Compound, Space group, Functional, Result
Cs2VSeS2, C2/m, r2SCAN+rVV10, mean net atomic charge of Cs from Bader analysis 0.81 e; mean net atomic charge of V from Bader analysis 1.47 e; mean net atomic charge of Se from Bader analysis -1.00 e; mean net atomic charge of S from Bader analysis -1.05 e
AuSbSe3, "C2/m, No. 12", r2SCAN+rVV10, mean net atomic charge of Au from Bader analysis 0.16 e; mean net atomic charge of Sb from Bader analysis 1.02 e; mean net atomic charge of Se from Bader analysis -0.39 e
ordered ZrPd2Ga0.5Al0.5, "P-3m1, No. 164", DFT (r2SCAN), mean net atomic charge of Zr from Bader analysis 1.78 e; mean net atomic charge of Pd from Bader analysis -1.36 e; mean net atomic charge of Ga from Bader analysis 0.28 e; mean net atomic charge of Al from Bader analysis 1.62 e
SrAg2SnS4, I222, DFT (r2SCAN), mean net atomic charge of Ag from Bader analysis 0.38 e; mean net atomic charge of Sr from Bader analysis 1.61 e; mean net atomic charge of Sn from Bader analysis 1.59 e; mean net atomic charge of S from Bader analysis -0.99 e